At the r2SCAN+U level, Ta$_{3}$PuTl$_{2}$O$_{12}$ in R$\bar{3}$m shows an E above hull of 142 meV atom⁻¹ and a ρ of 7.87 g/cm3.
At the r2SCAN level, the (010) face of epsilon-SnCu$_{3}$ in Cmcm (Sn-terminated, with Cu, 2 Cu, 2 Cu, Cu, Sn, Sn, Cu, 2 Cu, 2 Cu and Cu beneath) shows a work function φ of 4.55 eV.
At the r2SCAN+rVV10 level, Bi$_{2}$AuY in I4/mmm shows a ΔH$_{f}$ of -0.55 eV atom⁻¹.
According to PBEsol0, InAl$_{3}$N$_{4}$ in P$\bar{4}$3m (remark: doubtful: it includes the strain energy of another functional's geometry) has a formation energy referenced to the F$\bar{4}$3m phases of AlN and InN of 52.13 meV atom⁻¹.
At the r2SCAN level, RhW$_{2}$ in I4/mmm shows a mean Bader basin volume V$_{Bader}$ of W of 15.1 Å³ and a mean Bader basin volume V$_{Bader}$ of Rh of 15.2 Å³.
According to r2SCAN, Ga$_{13}$Ag$_{2}$ in R$\bar{3}$m has an intraband plasma frequency of 5.33 eV, a root-mean-square Fermi velocity of 8.07 ×10⁵ m/s, a ρ·λ of 14.9 ×10⁻¹⁶ Ω m², a plasma frequency along the direction where it is lowest of 4.13 eV, a maximum plasma frequency of 5.84 eV and an electrical resistivity times electron mean free path (ρ·λ) for transport along the best axis of 12.7 ×10⁻¹⁶ Ω m².
At the r2SCAN level, Na5Ca2 in I4/mmm shows a bulk modulus of 9 GPa.
At the r2SCAN+rVV10 level, RbSb2Cl7 in P-1 shows a number of 4p electrons per rubidium atom in filled states of 6.0, an occupied Rb 4p band center relative to the valence band maximum of -8.98 eV, a number of 5s electrons per antimony atom in filled states of 1.9, an occupied Sb 5s band center relative to the valence band maximum of -6.92 eV, a number of 5p electrons per antimony atom in filled states of 2.0 and a number of 3p electrons per chlorine atom in filled states of 5.5.
According to r2SCAN+rVV10, Al$_{2}$P$_{2}$Se$_{6}$ in R3 has an average volume per atom of 22.8 A^3/atom.
According to r2SCAN+U+rVV10, MnCeBr$_{6}$ in P$\bar{3}$1m has an effective hole mass parallel to the ab plane of 3.4 m_0 and a hole effective mass along [001] of 3.6 m_0.
According to r2SCAN, Cu$_{6}$AlTi in Pmm2 has a ρ of 7.667 g/cm3, a mean distance to the closest neighbouring atom of 2.524 Å, an avg. distance from Ti to its 12 NNs of 2.611 Å and an avg. distance from Al to its 12 NNs of 2.593 Å.
According to HSE06, Ir$_{9}$Sc$_{2}$Y in R$\bar{3}$m has a theoretical band-gap energy of 0.00 eV.
At the r2SCAN level, Sc4MgPt5 in P4/mmm shows a density of electronic states at ε$_{F}$ of 0.46 per eV per atom.
At the r2SCAN level, Pd$_{2}$RhNi in Cm shows a second-order elastic constant C$_{44}$ of 104 GPa, a second-order elastic constant C$_{55}$ of 77.5 GPa, a second-order elastic constant C$_{66}$ of 73.1 GPa, a second-order elastic constant C$_{15}$ of 27.6 GPa, a second-order elastic constant C$_{25}$ of 15.3 GPa and a second-order elastic constant C$_{35}$ of -24.8 GPa.
According to r2SCAN, a Sn$_\text{Hf}$-O$_\text{i}$ pair in monoclinic HfO$_{2}$ has a complex binding energy for Sn$_\text{Hf}^{0}$ + O$_\text{i}^{2+}$ → (Sn$_\text{Hf}$-O$_\text{i}$)$^{2+}$ (> 0 is attractive) of 0.11 eV, a complex binding energy for Sn$_\text{Hf}^{0}$ + O$_\text{i}^{+}$ → (Sn$_\text{Hf}$-O$_\text{i}$)$^{+}$ (> 0 is attractive) of 0.07 eV, a complex binding energy for Sn$_\text{Hf}^{0}$ + O$_\text{i}^{0}$ → (Sn$_\text{Hf}$-O$_\text{i}$)$^{0}$ (> 0 is attractive) of -0.01 eV and a complex binding energy for Sn$_\text{Hf}^{0}$ + O$_\text{i}^{2-}$ → (Sn$_\text{Hf}$-O$_\text{i}$)$^{2-}$ (> 0 is attractive) of 0.06 eV.
At the PBEsol+DMFT level, LaYMnRh2 in Pmmn (2 + 2 superlattice) shows a largest paramagnetic-state d-shell local moment at long times of 3.856 μB and a largest instantaneous d-shell moment m$_{inst}$ of 3.962 μB.
According to r2SCAN, PtCo$_{4}$Sc$_{5}$ in P4/mmm has a number of 3d electrons per scandium atom in filled states of 2.0, a DOS-weighted average of E − E$_{F}$ over occupied Sc 3d states of -1.82 eV, a number of 3d electrons per cobalt atom in filled states of 7.9, a DOS-weighted average of E − E$_{F}$ over occupied Co 3d states of -1.65 eV, a number of 5d electrons per platinum atom in filled states of 9.0 and a DOS-weighted average of E − E$_{F}$ over occupied Pt 5d states of -3.88 eV.
At the r2SCAN with HSE06 band edges level, Ge$_\text{i}$ in Sr$_{7}$GeN$_{6}$ in Pbcn shows a free-to-bound emission linewidth at 300 K (hole capture in charge state +1) of 0.41 eV.
According to MACE-MPA-0 (machine-learned potential), IrB in P6$_{3}$/mmc has a lowest zone-center optical phonon frequency (negative if imaginary) of 126.9 1/cm.
According to r2SCAN+rVV10, SnAu$_{2}$SrS$_{4}$ in I222 has a theoretical band-gap energy of 1.05 eV.
According to r2SCAN, MoSc$_{3}$N$_{4}$ in P2/c has an average partial charge on scandium by Bader partitioning of 1.85 e, an average partial charge on molybdenum by Bader partitioning of 1.62 e and an average partial charge on nitrogen by Bader partitioning of -1.79 e.
At the r2SCAN level, Al$_{4}$Au$_{3}$AgBa$_{2}$ in P$\bar{4}$m2 shows a bare conduction-electron plasma energy E$_{p}$ of 4.00 eV, a minimum unscreened plasma energy over polarizations of 3.14 eV, an energy of the lowest-lying plasmon of 8.54 eV, a plasmonic quality factor −ε$_{1}$/ε$_{2}$ at 633 nm of 0.54, an α$_{s}$ (opaque sample) of 34 % and a VLT (10 nm film) of 28 %.
According to r2SCAN with HSE06 band edges, antisite S on the Si sublattice in tetragonal Ag2 Be1 S4 Si1 in I-4 has a N$_{unpaired}$ (q = +2) of 0.00, a N$_{unpaired}$ (q = +1) of 1, a N$_{unpaired}$ (q = 0) of 0.00, a N$_{unpaired}$ (q = -1) of 1, a N$_{unpaired}$ (q = -2) of 0.00 and a N$_{unpaired}$ (q = -4) of 0.00.
At the r2SCAN level, La2NiRu in Amm2 shows a modulus of the ruthenium nuclear quadrupole coupling e²Qq/h of 40.8 MHz and a highest-frequency Ru NQR line of 11.6 MHz.
According to r2SCAN shifted to the HSE06 gap, CuSrSbS$_{3}$ in P2$_{1}$/m has a static index of refraction (electronic only) of 2.84, a high-frequency dielectric constant ε$_{∞}$ of 8.09, a refractive index n (λ = 589 nm) of 3.18, a birefringence Δn at long wavelengths of 0.145, a birefringence at a wavelength of 589 nm of 0.238 and a direct optical absorption onset E$_{onset}$ at 1 μm⁻¹ of 2.32 eV.
At the r2SCAN+rVV10 level, B2As in C2/m shows a ΔH$_{f}$ of -0.15 eV atom⁻¹.
According to r2SCAN+rVV10, TaSe$_{3}$(001) [P2$_{1}$/m] grown on Zr$_{5}$Al$_{3}$C(10$\bar{1}$0) [P6$_{3}$/mcm] has a work of separation of 1.80 J/m^2, a minimum interfacial distance of 2.33 Å and a contact potential difference of 0.93 eV.
At the r2SCAN+rVV10 level, AuRhBa$_{2}$N in P4/mmm shows a mean Bader basin volume V$_{Bader}$ of Ba of 25.4 Å³, a mean Bader basin volume V$_{Bader}$ of Rh of 24.9 Å³, a mean Bader basin volume V$_{Bader}$ of Au of 33.8 Å³ and a mean Bader basin volume V$_{Bader}$ of N of 12.8 Å³.
According to r2SCAN+D3(BJ)-ATM, C4H9Cl2F3O3PSSb in P21/c (remark: doubtful: the cell isn't fully relaxed) has a ΔH$_{f}$ of -0.81 eV atom⁻¹.
According to TM, Pt$_{5}$Ti$_{3}$ in P4/mmm has a density of states within about 0.4 eV of the Fermi energy of 0.563 states/eV per atom.
At the HSE06 level, the (10$\bar{1}$7) face of NbNaN$_{2}$ in R$\bar{3}$m (terminated by a half layer of Na, with N beneath, from the bulk band edges) shows a valence band maximum below the vacuum level of 3.64 eV.
At the vdW-DF3-opt1 level, the (101) face of SnWV in I4/mmm (12.5 Å thin film) shows a work function φ of 4.16 eV.